bcc K; r2SCAN; averaged K self-IFC 7 N/m
1T-Sc2CCl2 [P-3m1, #164]; r2SCAN+rVV10; distance between the nearest scandium and carbon atoms 2.33 Å; distance between the nearest scandium and chlorine atoms 2.58 Å
Ga2In2IrCa [Pmma, #51]; r2SCAN; interband contribution to ε2 at 3 eV 17; interband contribution to ε2 at 5 eV 7.8
Y3PdAl3 [C2/m]; r2SCAN; μ_0M_s 0.047 T; degree of spin polarisation at the Fermi energy 18 %
PbK2GeBr6 [R3, #146]; r2SCAN; frequency of the lowest Γ-point optical mode (negative values denote imaginary frequencies) 35.26 1/cm
WMo5Al2 [P-4m2]; r2SCAN; compression modulus 241 GPa
FeSc3Ca [Pm-3m, #221]; r2SCAN; intensity reflection coefficient at 450 nm 59 %; intensity reflection coefficient at 550 nm 53 %; intensity reflection coefficient at 633 nm 55 %; intensity reflection coefficient at 650 nm 55 %
LaBaSi4N7 [P6_3mc, #186]; r2SCAN; root-mean-square displacement of nitrogen along the c axis at 298 K 0.074 Å; root-mean-square displacement of nitrogen perpendicular to the c axis at 298 K 0.083 Å
BiLiS2 [R-3m, #166]; r2SCAN; Vzz at the Li nucleus 0.021 ×10²¹ V/m²; quadrupole asymmetry parameter for lithium 0.00; magnitude of CQ(Li) 0.020 MHz; highest pure quadrupole resonance frequency of lithium 0.010 MHz; Vzz at the Bi nucleus 4.44 ×10²¹ V/m²; quadrupole asymmetry parameter for bismuth 0.00
SnFeMnTi [F-43m, #216]; r2SCAN; magnetization M 1.22 Bohr magnetons per atom
9R-BaRuO3 [R-3m], +2% biaxial strain in the (0001) plane; MS1; average DOS within approximately ±0.4 eV of the Fermi level 0.604 states/eV per atom
Ba2ZnB2O6 [R-3m]; PBEsol (remark: doubtful: the cell is unstable against strain in DFT); C11 210.0 GPa; C12 146.8 GPa; C13 54.46 GPa; C33 107.7 GPa; C44 -3.97 GPa
Ir6Y3P5 [Pmmn, #59]; r2SCAN; distance between the nearest iridium and phosphorus atoms 2.29 Å; distance between the nearest yttrium and phosphorus atoms 2.93 Å
Al5InP6 [C222, #21], under biaxial strain of -0.75% in the (001) plane; PBEsol; cell volume per atom 21.0 A^3/atom
Sc3AuSi3 [C2/m]; r2SCAN; resistivity–mean free path product along the worst axis 45.0 ×10⁻¹⁶ Ω m²
Pm-3m LaCd(111) on R-3c Al2O3(0001); r2SCAN+rVV10; minimum atom–atom distance between film and substrate 2.49 Å; interface dipole potential step ΔV 0.222 eV
Ti3N [P6_322, #182]; the RPA on formation and cohesion (on r2SCAN's orbitals); RPA cohesive energy 5.61 eV atom⁻¹
wolframite TaInO4, oxygen vacancy, 4g site at (0.24, 0.12, 0.6); r2SCAN with HSE06 band edges (remark: further charges may be stable); emission linewidth at 300 K for hole capture by the 0 charge state 0.65 eV
TlLi2SbO4 [I-42m, #121]; MACE-MPA-0 (machine-learned potential); G_Hill 14.03 GPa; Young's modulus (Voigt–Reuss–Hill average) 38.72 GPa; C11 91.14 GPa; C12 50.99 GPa; C13 39.59 GPa; C33 59.79 GPa
Au8PtPd2 [C2/m, #12]; r2SCAN; interband contribution to ε2 at 3 eV 10; interband contribution to ε2 at 5 eV 5.0
C10H14Cl2MnN2O2 [P-1]; r2SCAN+rVV10; average on-site plus induced spin moment μs per Mn 5 μ_B
Ir4VTa3 [P2/m, #10]; r2SCAN; stiffness matrix element C11 489 GPa; stiffness matrix element C12 190 GPa; stiffness matrix element C13 215 GPa; stiffness matrix element C22 483 GPa; stiffness matrix element C23 169 GPa; stiffness matrix element C33 498 GPa
CsSb4F13 [I-4, #82]; r2SCAN; ΔHf -2.59 eV atom⁻¹
CuSrN [Pnma, #62]; r2SCAN; Cu 3d electron count per atom (filled states) 9.5; occupied Cu 3d band center relative to the valence band maximum -2.98 eV; N 2p electron count per atom (filled states) 4.7; occupied N 2p band center relative to the valence band maximum -2.82 eV